When AlNS<sub>2</sub>Cl<sub>6</sub> (P2<sub>1</sub>/m, no. 11) is calculated with r²SCAN + SOC, the energy separation of the spin-split valence bands is 0.00 meV, the linear spin-splitting coefficient for holes is 0.00 eV Å, the spin-orbit-induced spin splitting in the conduction band is 0.00 meV and the spin-splitting strength α in the conduction band is 0.00 eV Å.
We ran r²SCAN + SOC on As₂LiRbSn (C2/m) and found that its energy separation of the spin-split valence bands is 0.00 meV, its linear spin-splitting coefficient for holes is 0.00 eV Å, its spin-orbit-induced spin splitting in the conduction band is 0.00 meV and its spin-splitting strength α in the conduction band is 0.00 eV Å.
We ran r²SCAN + SOC on ScH<sub>2</sub>Cl (R-3m, no. 166) and found that its energy separation of the spin-split valence bands is 0.00 meV, its linear spin-splitting coefficient for holes is 0.00 eV Å, its spin-orbit-induced spin splitting in the conduction band is 0.00 meV and its spin-splitting strength α in the conduction band is 0.00 eV Å.
We ran r²SCAN + SOC on LiSrAsS<sub>3</sub> (P2<sub>1</sub>/c, no. 14) and found that its energy separation of the spin-split valence bands is 0.00 meV, its linear spin-splitting coefficient for holes is 0.00 eV Å, its spin-orbit-induced spin splitting in the conduction band is 0.00 meV and its spin-splitting strength α in the conduction band is 0.00 eV Å.
When Sr<sub>2</sub>CuReN<sub>4</sub> (P2<sub>1</sub>/m, no. 11) is calculated with r²SCAN + SOC, the energy separation of the spin-split valence bands is 0.00 meV, the linear spin-splitting coefficient for holes is 0.00 eV Å, the spin-orbit-induced spin splitting in the conduction band is 0.00 meV and the spin-splitting strength α in the conduction band is 0.00 eV Å.
When Cs<sub>2</sub>Ti<sub>2</sub>S<sub>9</sub> (R3, no. 146) is calculated with r²SCAN + SOC, the energy separation of the spin-split valence bands is 3 meV and the spin-orbit-induced spin splitting in the conduction band is 0.00 meV.
We ran r²SCAN + SOC on Na<sub>2</sub>ThP<sub>2</sub> (P-3m1, no. 164) and found that its energy separation of the spin-split valence bands is 0.00 meV, its linear spin-splitting coefficient for holes is 0.00 eV Å, its spin-orbit-induced spin splitting in the conduction band is 0.00 meV and its spin-splitting strength α in the conduction band is 0.00 eV Å.
When Cs<sub>2</sub>LiAgF<sub>4</sub> (I-4, no. 82) is calculated with r²SCAN + SOC, the energy separation of the spin-split valence bands is 8 meV and the spin-orbit-induced spin splitting in the conduction band is 0.00 meV.
We ran r²SCAN + SOC on BaAg2TiO4 (I222) and found that its energy separation of the spin-split valence bands is 4 meV, its linear spin-splitting coefficient for holes is 0.09 eV Å and its spin-orbit-induced spin splitting in the conduction band is 0.00 meV.
We ran r²SCAN + SOC on Ca<sub>2</sub>ScF<sub>7</sub> (P2<sub>1</sub>/c, no. 14) and found that its energy separation of the spin-split valence bands is 0.00 meV, its linear spin-splitting coefficient for holes is 0.00 eV Å, its spin-orbit-induced spin splitting in the conduction band is 0.00 meV and its spin-splitting strength α in the conduction band is 0.00 eV Å.
When Pb2Te2O7 (Cm) is calculated with r²SCAN + SOC, the energy separation of the spin-split valence bands is 3 meV and the spin-orbit-induced spin splitting in the conduction band is 140 meV.
We ran r²SCAN + SOC on TlBH<sub>4</sub> (Imm2, no. 44) and found that its energy separation of the spin-split valence bands is 0.00 meV and its spin-orbit-induced spin splitting in the conduction band is 380 meV.
When Na3SF (Pnma) is calculated with r²SCAN + SOC, the energy separation of the spin-split valence bands is 0.00 meV, the linear spin-splitting coefficient for holes is 0.00 eV Å, the spin-orbit-induced spin splitting in the conduction band is 0.00 meV and the spin-splitting strength α in the conduction band is 0.00 eV Å.
We ran r²SCAN + SOC on SrTaO<sub>2</sub>N (C222<sub>1</sub>, no. 20) and found that its energy separation of the spin-split valence bands is 0.00 meV and its spin-orbit-induced spin splitting in the conduction band is 0.00 meV.
When Na<sub>2</sub>Se<sub>3</sub> (Pnma, no. 62) is calculated with r²SCAN + SOC, the energy separation of the spin-split valence bands is 0.00 meV, the linear spin-splitting coefficient for holes is 0.00 eV Å, the spin-orbit-induced spin splitting in the conduction band is 0.00 meV and the spin-splitting strength α in the conduction band is 0.00 eV Å.
We ran r²SCAN + SOC on CsNiPS<sub>4</sub> (I4/mcm, no. 140) and found that its energy separation of the spin-split valence bands is 0.00 meV, its linear spin-splitting coefficient for holes is 0.00 eV Å, its spin-orbit-induced spin splitting in the conduction band is 0.00 meV and its spin-splitting strength α in the conduction band is 0.00 eV Å.
We ran r²SCAN + SOC on gamma-P<sub>3</sub>N<sub>5</sub> (Imm2, no. 44) and found that its energy separation of the spin-split valence bands is 2 meV and its spin-orbit-induced spin splitting in the conduction band is 1 meV.
When BaMg2BiSb (P3m1) is calculated with r²SCAN + SOC, the energy separation of the spin-split valence bands is 0.00 meV, the spin-orbit-induced spin splitting in the conduction band is 5 meV and the spin-splitting strength α in the conduction band is 0.38 eV Å.
When Hg(BF<sub>4</sub>)Cl (C2/m, no. 12) is calculated with r²SCAN + SOC, the energy separation of the spin-split valence bands is 0.00 meV, the linear spin-splitting coefficient for holes is 0.00 eV Å, the spin-orbit-induced spin splitting in the conduction band is 0.00 meV and the spin-splitting strength α in the conduction band is 0.00 eV Å.
We ran r²SCAN + SOC on RbSc(AsO4)F (Pna21) and found that its energy separation of the spin-split valence bands is 1 meV and its spin-orbit-induced spin splitting in the conduction band is 0.00 meV.
We ran r²SCAN + SOC on Cs<sub>2</sub>AgMg<sub>2</sub>F<sub>7</sub> (I4/mmm, no. 139) and found that its energy separation of the spin-split valence bands is 0.00 meV, its linear spin-splitting coefficient for holes is 0.00 eV Å, its spin-orbit-induced spin splitting in the conduction band is 0.00 meV and its spin-splitting strength α in the conduction band is 0.00 eV Å.
We ran r²SCAN + SOC on Nb<sub>3</sub>SBr<sub>6</sub>Cl (P3m1, no. 156) and found that its energy separation of the spin-split valence bands is 3 meV, its spin-orbit-induced spin splitting in the conduction band is 5 meV and its spin-splitting strength α in the conduction band is 0.06 eV Å.
We ran r²SCAN + SOC on In<sub>2</sub>PoSe<sub>2</sub> (I4<sub>1</sub>md, no. 109) and found that its energy separation of the spin-split valence bands is 4 meV, its linear spin-splitting coefficient for holes is 0.21 eV Å, its spin-orbit-induced spin splitting in the conduction band is 150 meV and its spin-splitting strength α in the conduction band is 1.9 eV Å.
We ran r²SCAN + SOC on RuSi<sub>2</sub> (Cmce, no. 64) and found that its energy separation of the spin-split valence bands is 0.00 meV, its linear spin-splitting coefficient for holes is 0.00 eV Å, its spin-orbit-induced spin splitting in the conduction band is 0.00 meV and its spin-splitting strength α in the conduction band is 0.00 eV Å.